DFT results

DFT (r2SCAN) predicts that Nb4GaC2 (Cmcm) has an electrical resistivity of a square nanowire 8 nm wide at 300 K (r2SCAN, with any SOC correction) of 49.7 μΩ cm, a Drude transport lifetime τtr at T = 300 K of 10.2 fs, a r2SCAN Ziman electron-phonon resistivity at 77 K, SOC-corrected where applicable of 5.20 μΩ cm, an unscreened plasma frequency ωp from the r²SCAN functional of 3.28 eV, a temperature coefficient of the phonon-limited resistivity at 300 K (r2SCAN, with any spin-orbit correction) of 0.407 % per K and a r2SCAN electrical resistivity anisotropy ratio (max/min, including any SOC correction) of 2.16.
DFT (r2SCAN) predicts that MgScZr2N4 (P4/mmm) (spin-orbit: if heavy) has an electrical resistivity of a square nanowire 8 nm wide at 300 K (r2SCAN, with any SOC correction) of 28.0 μΩ cm.
DFT (r2SCAN) gives A7 elemental phosphorus (R-3m) an electrical resistivity of a square nanowire 8 nm wide at 300 K (r2SCAN, with any SOC correction) of 84.5 μΩ cm, a r2SCAN Drude scattering time τ of electrons at 300 K, including any SOC correction of 12.5 fs, a r2SCAN Ziman electron-phonon resistivity at 77 K, SOC-corrected where applicable of 4.74 μΩ cm, an unscreened plasma frequency (r2SCAN, spin-orbit corrected where applicable) of 3.16 eV, a temperature coefficient of the phonon-limited resistivity at 300 K (r2SCAN, with any spin-orbit correction) of 0.392 % per K and a ratio of the resistivity along the least conductive direction to that along the most conductive of 1.13.